First-principles data

We ran r2SCAN+U on V4O7F5 [P1] and found that its Bader volume averaged over V sites is 6.6 Å3, its Bader volume averaged over O sites is 14.6 Å3 and its Bader volume averaged over F sites is 13.6 Å3.
We ran r2SCAN+rVV10 on La6Ge2Bi3Te [C2/m] and found that its Bader volume averaged over La sites is 24.9 Å3, its Bader volume averaged over Ge sites is 39.3 Å3, its Bader volume averaged over Bi sites is 45.7 Å3 and its Bader volume averaged over Te sites is 42.5 Å3.
We ran r2SCAN meta-GGA on Ba6RhAu2In [R3] and found that its Bader volume averaged over Ba sites is 38.5 Å3, its Bader volume averaged over Rh sites is 43.6 Å3, its Bader volume averaged over Au sites is 44.2 Å3 and its Bader volume averaged over In sites is 57.4 Å3.
We ran r2SCAN meta-GGA on Na2MoTe4O12 [C2/c] and found that its Bader volume averaged over Na sites is 8.6 Å3, its Bader volume averaged over Mo sites is 8.9 Å3, its Bader volume averaged over Te sites is 17.3 Å3 and its Bader volume averaged over O sites is 15.0 Å3.
We ran r2SCAN meta-GGA on SrIr2In8 [Pbam] and found that its Bader volume averaged over Sr sites is 20.3 Å3, its Bader volume averaged over Ir sites is 23.7 Å3 and its Bader volume averaged over In sites is 22.9 Å3.
When AgZn4Ga5 [C2/m] is calculated with r2SCAN meta-GGA, the Bader volume averaged over Ag sites is 17.8 Å3, the Bader volume averaged over Zn sites is 15.0 Å3 and the Bader volume averaged over Ga sites is 17.9 Å3.
We ran r2SCAN+U on Cs2TlVOF5 [I4mm] and found that its Bader volume averaged over Cs sites is 34.3 Å3, its Bader volume averaged over Tl sites is 26.6 Å3, its Bader volume averaged over V sites is 6.9 Å3, its Bader volume averaged over O sites is 16.3 Å3 and its Bader volume averaged over F sites is 15.0 Å3.
We ran r2SCAN meta-GGA on PdCu4Al2 [I4/mmm] and found that its Bader volume averaged over Pd sites is 21.7 Å3, its Bader volume averaged over Cu sites is 13.2 Å3 and its Bader volume averaged over Al sites is 6.9 Å3.
We ran r2SCAN+rVV10 on NaCdCl3 [R-3] and found that its Bader volume averaged over Na sites is 9.2 Å3, its Bader volume averaged over Cd sites is 15.9 Å3 and its Bader volume averaged over Cl sites is 31.7 Å3.
When Mn2O(PO4) [Pnma] is calculated with r2SCAN+U, the Bader volume averaged over Mn sites is 9.8 Å3, the Bader volume averaged over P sites is 2.7 Å3 and the Bader volume averaged over O sites is 14.7 Å3.
When ordered Ba0.5Sr0.5AuBi [P-3m1] is calculated with r2SCAN+rVV10, the Bader volume averaged over Ba sites is 28.4 Å3, the Bader volume averaged over Sr sites is 20.0 Å3, the Bader volume averaged over Au sites is 31.4 Å3 and the Bader volume averaged over Bi sites is 36.4 Å3.
We ran r2SCAN meta-GGA on NaCa2EuF8 [I4/mmm] and found that its Bader volume averaged over Na sites is 8.1 Å3, its Bader volume averaged over Ca sites is 11.3 Å3, its Bader volume averaged over Eu sites is 14.4 Å3 and its Bader volume averaged over F sites is 14.6 Å3.
We ran r2SCAN meta-GGA on Zr4MoCu3 [P4/mmm] and found that its Bader volume averaged over Zr sites is 15.6 Å3, its Bader volume averaged over Mo sites is 21.8 Å3 and its Bader volume averaged over Cu sites is 19.1 Å3.
We ran r2SCAN+U on NiCr3(PO4)6 [P1] and found that its Bader volume averaged over Ni sites is 7.1 Å3, its Bader volume averaged over Cr sites is 6.4 Å3, its Bader volume averaged over P sites is 2.8 Å3 and its Bader volume averaged over O sites is 14.9 Å3.
When C20H13ClS [P-1] is calculated with r2SCAN+rVV10, the Bader volume averaged over C sites is 10.9 Å3, the Bader volume averaged over H sites is 6.5 Å3, the Bader volume averaged over S sites is 23.3 Å3 and the Bader volume averaged over Cl sites is 30.5 Å3.
We ran r2SCAN meta-GGA on Y4GeO8 [Pnma] and found that its Bader volume averaged over Y sites is 12.6 Å3, its Bader volume averaged over Ge sites is 8.3 Å3 and its Bader volume averaged over O sites is 14.6 Å3.
When BaAgAu2Zn [I-4m2] is calculated with r2SCAN meta-GGA, the Bader volume averaged over Ba sites is 26.2 Å3, the Bader volume averaged over Ag sites is 21.2 Å3, the Bader volume averaged over Au sites is 27.0 Å3 and the Bader volume averaged over Zn sites is 17.2 Å3.
When AgSeF6 [P312] is calculated with r2SCAN meta-GGA, the Bader volume averaged over Ag sites is 18.0 Å3, the Bader volume averaged over Se sites is 8.1 Å3 and the Bader volume averaged over F sites is 15.0 Å3.
We ran r2SCAN meta-GGA on CaPd8Zn4 [I4/mmm] and found that its Bader volume averaged over Ca sites is 12.9 Å3, its Bader volume averaged over Pd sites is 17.7 Å3 and its Bader volume averaged over Zn sites is 11.7 Å3.
We ran r2SCAN+rVV10 on NiPdTe6 [R-3] and found that its Bader volume averaged over Ni sites is 12.7 Å3, its Bader volume averaged over Pd sites is 18.4 Å3 and its Bader volume averaged over Te sites is 27.7 Å3.
We ran r2SCAN meta-GGA on Mg2Ni21P6 [Fm-3m] and found that its Bader volume averaged over Mg sites is 5.6 Å3, its Bader volume averaged over Ni sites is 11.8 Å3 and its Bader volume averaged over P sites is 11.7 Å3.
When Ba2TiO4 [I4/mmm] is calculated with r2SCAN meta-GGA, the Bader volume averaged over Ba sites is 23.0 Å3, the Bader volume averaged over Ti sites is 6.9 Å3 and the Bader volume averaged over O sites is 13.6 Å3.
We ran r2SCAN+rVV10 on TlMg2In2Cl7 [C2/m] and found that its Bader volume averaged over Tl sites is 29.7 Å3, its Bader volume averaged over Mg sites is 5.3 Å3, its Bader volume averaged over In sites is 32.3 Å3 and its Bader volume averaged over Cl sites is 29.4 Å3.
When Li2PbHfF8 [I-4] is calculated with r2SCAN meta-GGA, the Bader volume averaged over Li sites is 3.2 Å3, the Bader volume averaged over Pb sites is 19.7 Å3, the Bader volume averaged over Hf sites is 9.2 Å3 and the Bader volume averaged over F sites is 14.2 Å3.